DFT results

tephroite (Mn₂SiO₄), (100) slab, outermost layer Mn, subsurface 2 O, from the bulk band edges
functional: HSE06
surface electron affinity χ: 1.58 eV

copper titanium sulfide (Cu₂TiS₃) (space group C2/m), (20-1) slab, outermost layer S, subsurface S and Ti, from the bulk band edges
functional: r2SCAN
surface electron affinity χ: 5.01 eV

Bi₆ZnO₁₆S₂ (space group C2), (20-1) slab, outermost layer Bi, subsurface O, from the bulk band edges
functional: r2SCAN
surface electron affinity χ: 2.08 eV

silver aluminum selenide (AgAlSe₂) (space group R-3m), (01-15) slab, outermost layer a half-occupied layer of Ag, subsurface Se, from the bulk band edges
functional: r2SCAN
surface electron affinity χ: 4.56 eV

In5As4Sb (space group Imm2), (100) surface, 8.7 Å film
functional: PBEsol
surface electron affinity χ: 4.02 eV

AlGa₃PAs₃ (space group P3m1), (11-20) slab, 5.9 Å film
functional: PBEsol
surface electron affinity χ: 4.60 eV

Bi₂PdSe₄O₁₂ (space group P2₁/c), (10-1) slab, outermost layer a half-occupied layer of Se₂O₄, subsurface O, Bi, O, SeO, PdO₂, SeO, O, Bi, O, Se₂O₄ and O, from the bulk band edges
functional: HSE06
surface electron affinity χ: 3.19 eV

HfGeN₂O (space group Cc), (010) slab, 9.3 Å film
functional: PBEsol
remark: doubtful: the cells may differ in a second way, such as a distortion that only some of them made, so their differences needn't come from the stated change
surface electron affinity χ: 2.84 eV

cubic inverse perovskite Ca₃SiO, (110) slab, outermost layer a half-occupied layer of Ca, subsurface CaSiO, from the bulk band edges
functional: r2SCAN
remark: The ionisation energy lies outside the usual range, so it may be wrong
surface electron affinity χ: 1.41 eV

K₆O₂Se (space group P-31m), (11-20) slab, 3.4 Å film
functional: PBEsol
surface electron affinity χ: 1.48 eV

HgZn3STe3 (space group Amm2), (010) surface, 17.0 Å film
functional: HSE06
surface electron affinity χ: 4.71 eV

MoWS₂Se₂, free-standing 2D crystal
functional: HSE06
remark: doubtful
electron affinity χ: 4.11 eV

FeSO₄ (space group Pnma), (110) slab, outermost layer O, subsurface O, from the bulk band edges
functional: r²SCAN+U
surface electron affinity χ: 3.59 eV

potassium nickel oxide (K₂NiO₂) (space group I4/mmm), (110) slab, outermost layer K₂NiO₂, subsurface K₂NiO₂, from the bulk band edges
functional: r²SCAN+U
surface electron affinity χ: 2.18 eV

Sb₂S₃ (space group P-1), (001) slab, outermost layer S, subsurface S and Sb, from the bulk band edges
functional: r²SCAN+rVV10
surface electron affinity χ: 3.69 eV

VSe₂H (space group R3m), free-standing 2D crystal, 2 layers
functional: r²SCAN+D3(BJ)
surface electron affinity χ: 4.44 eV

Sr4SnSe5 (space group I4), (100) surface, ending in SnSe over SrSe, from the bulk band edges
functional: HSE06
surface electron affinity χ: 2.42 eV

fergusonite NbLaO₄, (110) slab, outermost layer La, subsurface O, from the bulk band edges
functional: r2SCAN
surface electron affinity χ: 1.02 eV

Sr3Al2Bi4 (space group C2/c), (110) surface, ending in half a plane of Sr over Bi, from the bulk band edges
functional: r²SCAN+rVV10
surface electron affinity χ: 2.44 eV

scandium selenide (Sc₂Se₃), free-standing 2D crystal, two layers, turned 180°, Se over a deeper Se
functional: HSE06+D3
electron affinity χ: 4.64 eV

strontium yttrium gold selenide (SrYAuSe₃), (010)-cut slab, about 8 Å thick (on the ordered crystal's own axes), with Te for the outermost Se
functional: HSE06
electron affinity χ: 3.77 eV

magnesium vanadium oxide (MgVO₃) (space group Cmcm), (110) slab, 9.3 Å film
functional: r2SCAN
surface electron affinity χ: 3.11 eV

lithium aluminum selenide (LiAlSe₂) (space group Pna2₁), (010) slab, 4.1 Å film
functional: HSEsol
surface electron affinity χ: 2.98 eV

magnesium cadmium telluride (Mg₂CdTe₃) (space group Cc), (010) slab, 13.7 Å film
functional: r²SCAN+D3(BJ)-ATM
surface electron affinity χ: 3.39 eV